Simulation summary

HSE run on I-42d CuInSe2(103) on I-42d CuAlTe2(103), fit 2 (remark: not checked against measurements) finished: valence band offset (CuInSe2 relative to CuAlTe2) = -0.31 eV, conduction band offset (CuInSe2 relative to CuAlTe2) = -1.68 eV
r2SCAN+rVV10 with HSE06 band edges run on tetragonal BiOCl (001)/tetragonal BaTe3 (001) heterostructure finished: valence band offset (BiOCl relative to BaTe3) = -1.86 eV, conduction band offset (BiOCl relative to BaTe3) = 0.121 eV
r2SCAN+rVV10 with HSE06 band edges run on P-3m1 TiS2(0001) on Fd-3m Ge(100), fit 2 finished: valence band offset (TiS2 relative to Ge) = -0.137 eV, conduction band offset (TiS2 relative to Ge) = -0.194 eV
r2SCAN+rVV10 with HSE06 band edges run on tetragonal CaHCl (001)/monoclinic Sr2B2O5 (001) heterostructure finished: valence band offset (CaHCl relative to Sr2B2O5) = -0.72 eV, conduction band offset (CaHCl relative to Sr2B2O5) = -1.97 eV
r2SCAN+rVV10 with HSE06 band edges run on hexagonal BaNiO3 (10-10)/trigonal CaMg2Sb2 (10-11) heterostructure finished: valence band offset (BaNiO3 relative to CaMg2Sb2) = -2.94 eV, conduction band offset (BaNiO3 relative to CaMg2Sb2) = -0.92 eV
r2SCAN+rVV10 with HSE06 band edges run on tetragonal ZnSiAs2 (110)/tetragonal MgSiAs2 (110) heterostructure (remark: this method missed its lab check) finished: valence band offset (ZnSiAs2 relative to MgSiAs2) = 0.41 eV, conduction band offset (ZnSiAs2 relative to MgSiAs2) = 0.35 eV
r2SCAN+rVV10 with HSE06 band edges run on monoclinic Ba2Bi2O5 (10-1)/rhombohedral Sb2Te3 (0001) heterostructure finished: valence band offset (Ba2Bi2O5 relative to Sb2Te3) = -0.218 eV, conduction band offset (Ba2Bi2O5 relative to Sb2Te3) = 2.30 eV
r2SCAN+rVV10 with HSE06 band edges run on cubic RbCl (110)/cubic La2O3 (110) heterostructure finished: valence band offset (RbCl relative to La2O3) = -1.57 eV, conduction band offset (RbCl relative to La2O3) = -0.19 eV
r2SCAN+rVV10 with HSE06 band edges run on tetragonal Si3Ge (110) [diamond structure (100)]/orthorhombic SrBi2Ta2O9 (100) heterostructure finished: valence band offset (Si3Ge relative to SrBi2Ta2O9) = 2.91 eV, conduction band offset (Si3Ge relative to SrBi2Ta2O9) = 0.00 eV
r2SCAN+rVV10 with HSE06 band edges run on orthorhombic LaFeO3 (100)/rhombohedral LaAlO3 (10-14) heterostructure finished: valence band offset (LaFeO3 relative to LaAlO3) = 0.554 eV, conduction band offset (LaFeO3 relative to LaAlO3) = -1.03 eV
r2SCAN+rVV10 with HSE06 band edges run on P-3m1 Sm2O2Se(01-11) on Fd-3m Ge(100) (remark: 4f levels left out) finished: valence band offset (Sm2O2Se relative to Ge) = -1.68 eV, conduction band offset (Sm2O2Se relative to Ge) = 0.625 eV
r2SCAN+rVV10 with HSE06 band edges run on Fddd BaAu2P4(001) on Fm-3m ZrO2(110) finished: valence band offset (BaAu2P4 relative to ZrO2) = 3.02 eV, conduction band offset (BaAu2P4 relative to ZrO2) = -1.21 eV
r2SCAN+rVV10 with HSE06 band edges run on monoclinic Ba2ZnO3 (001)/tetragonal PbTiO3 (100) heterostructure finished: valence band offset (Ba2ZnO3 relative to PbTiO3) = -0.86 eV, conduction band offset (Ba2ZnO3 relative to PbTiO3) = 0.75 eV
r2SCAN+rVV10 run on cubic CuI (110)/tetragonal CdSnP2 (110) heterostructure (remark: not checked against measurements) finished: valence band offset (CuI relative to CdSnP2) = 0.60 eV, conduction band offset (CuI relative to CdSnP2) = 1.30 eV
r2SCAN+rVV10 with HSE06 band edges run on P42/mnm RuIn3(101) on F-43m GaAs(110) finished: valence band offset (RuIn3 relative to GaAs) = 0.10 eV, conduction band offset (RuIn3 relative to GaAs) = -0.64 eV
r2SCAN+rVV10 with HSE06 band edges run on orthorhombic KAuO2 (011)/tetragonal NiF2 (110) heterostructure finished: valence band offset (KAuO2 relative to NiF2) = 1.15 eV, conduction band offset (KAuO2 relative to NiF2) = -1.94 eV
r2SCAN+rVV10 with HSE06 band edges run on monoclinic Lu2WO6 (001)/cubic PbSe (110) heterostructure finished: valence band offset (Lu2WO6 relative to PbSe) = -3.31 eV
r2SCAN+rVV10 with HSE06 band edges run on rhombohedral MoS2 (0001)/γ-AgI (111)B heterostructure finished: valence band offset (MoS2 relative to AgI) = 0.05 eV, conduction band offset (MoS2 relative to AgI) = -0.81 eV
r2SCAN+rVV10 with HSE06 band edges run on tetragonal RbAgO (100)/cubic GaAs (110) heterostructure finished: valence band offset (RbAgO relative to GaAs) = -1.39 eV, conduction band offset (RbAgO relative to GaAs) = 0.190 eV
r2SCAN+rVV10 with HSE06 band edges run on tetragonal CaO2 (001)/monoclinic TiS3 (001) heterostructure finished: valence band offset (CaO2 relative to TiS3) = -0.58 eV, conduction band offset (CaO2 relative to TiS3) = 3.44 eV
r2SCAN+rVV10 with HSE06 band edges run on cubic AgCl (100)/trigonal SnSe2 (0001) heterostructure, coincidence cell 2 finished: valence band offset (AgCl relative to SnSe2) = 0.382 eV, conduction band offset (AgCl relative to SnSe2) = 1.47 eV
r2SCAN+rVV10 run on chalcopyrite MgGeP2 (110)/tetragonal ZnSiAs2 (110) heterostructure (remark: not checked against measurements) finished: valence band offset (MgGeP2 relative to ZnSiAs2) = -0.62 eV, conduction band offset (MgGeP2 relative to ZnSiAs2) = -0.26 eV
r2SCAN+rVV10 with HSE06 band edges run on Pmn21 Cu2MgSiS4(010) on P42/nmc HfO2(101) finished: valence band offset (Cu2MgSiS4 relative to HfO2) = 2.66 eV, conduction band offset (Cu2MgSiS4 relative to HfO2) = -0.540 eV
r2SCAN+rVV10 with HSE06 band edges run on Cc Cu2SiS3(010) on P-3m1 Ba3MgNb2O9(11-20) finished: valence band offset (Cu2SiS3 relative to Ba3MgNb2O9) = 3.16 eV, conduction band offset (Cu2SiS3 relative to Ba3MgNb2O9) = 1.41 eV
r2SCAN+rVV10 with HSE06 band edges run on cubic ZrO2 (111)/rhombohedral KYS2 (0001) heterostructure finished: valence band offset (ZrO2 relative to KYS2) = -4.36 eV, conduction band offset (ZrO2 relative to KYS2) = -2.62 eV
r2SCAN+rVV10 with HSE06 band edges run on fluorite ThO2 (111)/cubic SrF2 (111) heterostructure finished: valence band offset (ThO2 relative to SrF2) = 3.00 eV, conduction band offset (ThO2 relative to SrF2) = -0.0392 eV
r2SCAN+rVV10 with HSE06 band edges run on antifluorite K2Te (110)/tetragonal CuGaSe2 (110) heterostructure finished: valence band offset (K2Te relative to CuGaSe2) = -1.09 eV, conduction band offset (K2Te relative to CuGaSe2) = 0.331 eV
r2SCAN+rVV10 with HSE06 band edges run on cubic SrS (100)/cubic CsBr (100) heterostructure finished: valence band offset (SrS relative to CsBr) = 2.54 eV, conduction band offset (SrS relative to CsBr) = 0.391 eV
r2SCAN+rVV10 with HSE06 band edges run on rhombohedral KLaO2 (0001)/tetragonal Bi2O2Se (101) heterostructure finished: valence band offset (KLaO2 relative to Bi2O2Se) = -1.11 eV
r2SCAN+rVV10 with HSE06 band edges run on cubic Gd2O3 (110)/cubic PbS (100) heterostructure (remark: 4f levels left out) finished: valence band offset (Gd2O3 relative to PbS) = -2.62 eV
r2SCAN+rVV10 with HSE06 band edges run on C2/c BiVO4(010) on R-3c TeO3(01-12) finished: valence band offset (BiVO4 relative to TeO3) = 1.27 eV, conduction band offset (BiVO4 relative to TeO3) = 1.27 eV
r2SCAN+rVV10 with HSE06 band edges run on SiC (110) (F-43m)/cubic Bi4Si3O12 (110) heterostructure finished: valence band offset (SiC relative to Bi4Si3O12) = 1.73 eV